First-principles data

Crystal & Space group & Method & Result \\
\hline
CuMg3O4 & Cmmm & r2SCAN+U & EFG tensor eigenvalue V$_{zz}$ for Cu 22.7 ×10²¹ V/m²; η of the EFG at Cu 0.10; Cu quadrupolar coupling constant C$_Q$ (absolute value) 121 MHz; maximum copper nuclear quadrupole resonance (NQR) frequency 60.5 MHz \\
Cr$_3$TeO$_8$ & P6$_3$mc & r2SCAN+U & EFG tensor eigenvalue V$_{zz}$ for Cr -4.80 ×10²¹ V/m²; η of the EFG at Cr 0.72; Cr quadrupolar coupling constant C$_Q$ (absolute value) 17.4 MHz; maximum chromium nuclear quadrupole resonance (NQR) frequency 9.41 MHz; EFG tensor eigenvalue V$_{zz}$ for Te -4.59 ×10²¹ V/m²; η of the EFG at Te 0.00 \\